Simulation summary

[r2SCAN+rVV10] SnSe₂ (space group R3̄m, #166), neutral selenium vacancy, Se-rich chemical potentials: unrelaxed formation energy E_f = 1.91 eV, ΔM_tot = 0.0 μB
[DFT (r2SCAN)] BaTa2O6 (space group Pbam), neutral O vacancy, site 4h at 0.2 0.54 0.5, O-rich: unrelaxed formation energy E_f = 6.21 eV, ΔM_tot = 0.0 μB
[DFT (r2SCAN)] Sr₅Nb₄O₁₅ (space group P3̄c1, #165), neutral oxygen vacancy, at (0.1, 0.33, 0.44), Wyckoff 12g, in the O-rich regime: unrelaxed formation energy E_f = 6.60 eV, ΔM_tot = 0.2 μB
[DFT (r2SCAN)] Y₂Ir₃Ge₅ (space group Ibam, #72), neutral germanium vacancy, at (0, 0.22, 0.25), Wyckoff 8g, in the Ge-rich regime: unrelaxed formation energy E_f = 2.12 eV, ΔM_tot = 0.0 μB
[DFT (r2SCAN)] ErZn₁₁Al (space group C2/m, #12), neutral erbium vacancy, Er-rich chemical potentials: unrelaxed formation energy E_f = 3.63 eV
[DFT (r2SCAN)] Dy₆Mn₂₃ (space group Fm3̄m, #225), neutral manganese vacancy, at (0.12, 0.12, 0.12), Wyckoff 32f, μ_Mn at the Mn-rich limit: unrelaxed formation energy E_f = 2.04 eV, net magnetic moment change without the 4f contribution = -5.2 μB
[DFT (r2SCAN)] Y₄TiSi₂O₉F₆ (space group Cmcm, #63), neutral oxygen vacancy, Wyckoff site 16h, x = 0.09, y = 0.13, z = 0.56, oxygen-rich growth: unrelaxed formation energy E_f = 6.58 eV, ΔM_tot = 0.0 μB
[r2SCAN+rVV10] tetragonal AgInSe₂, neutral selenium vacancy, Se-rich chemical potentials: unrelaxed formation energy E_f = 3.26 eV, ΔM_tot = 0.0 μB
[DFT (r2SCAN)] Ti3GeC2 (space group P63/mmc), neutral Ge vacancy, Ge-rich: unrelaxed formation energy E_f = 2.14 eV, ΔM_tot = 0.0 μB
[r2SCAN+rVV10] Ag₂SnTeS₂ (space group Imm2, #44), neutral tellurium vacancy, Te-rich chemical potentials: unrelaxed formation energy E_f = 2.50 eV, ΔM_tot = 0.0 μB
[r2SCAN+rVV10] C₂₀H₁₂CuN₂O₄ (space group C2/c, #15), neutral nitrogen vacancy, N-rich chemical potentials: unrelaxed formation energy E_f = 5.44 eV, ΔM_tot = -1 μB
[DFT (r2SCAN)] Cu₂BeSiS₄ (space group I4̄2m, #121), neutral silicon vacancy, Si-rich chemical potentials: unrelaxed formation energy E_f = 4.52 eV
[DFT (r2SCAN)] NaIr₂P₂ (space group I4/mmm, #139), neutral sodium vacancy, Na-rich chemical potentials: unrelaxed formation energy E_f = 1.24 eV, ΔM_tot = 0.0 μB
[DFT (r2SCAN)] Ba₃ZnNb₂O₉ (space group P3̄m1, #164), neutral barium vacancy, Wyckoff position 2d (1/3, 2/3, 0.34), Ba-rich conditions: unrelaxed formation energy E_f = 10.74 eV, ΔM_tot = 0.0 μB
[r2SCAN+rVV10] Au₂GeS₃ (space group Cmc2₁, #36), neutral germanium vacancy, Ge-rich chemical potentials: unrelaxed formation energy E_f = 4.61 eV, ΔM_tot = 0.0 μB
[DFT (r2SCAN)] Sc₃AgAu₂ (space group P4/mmm, #123), neutral gold vacancy, Au-rich chemical potentials: unrelaxed formation energy E_f = 2.22 eV, ΔM_tot = 0.0 μB
[DFT (r2SCAN)] Bi₆O₈S (space group R3̄, #148), neutral sulfur vacancy, S-rich chemical potentials: unrelaxed formation energy E_f = 3.16 eV, ΔM_tot = 0.0 μB